Simulation summary

Task: estimate the r2SCAN meta-GGA result for Ba3Al (space group Pnma, orthorhombic).
Answer: formation energy relative to the convex hull 50 meV atom⁻¹, cohesive energy (E_coh) 2.51 eV atom⁻¹, D(EF) 0.38 per eV per atom, Sommerfeld constant without mass enhancement 3.56 mJ/(mol K²) and calculated density 3.55 g/cm^3

Q: What does r2SCAN meta-GGA give for BaPd2Ga2Al (space group Cmcm, orthorhombic)?
A: The formation energy relative to the convex hull is 39 meV atom⁻¹, the cohesive energy (E_coh) is 3.97 eV atom⁻¹, the D(EF) is 0.42 per eV per atom, the Sommerfeld constant without mass enhancement is 6.00 mJ/(mol K²) and the calculated density is 7.14 g/cm^3.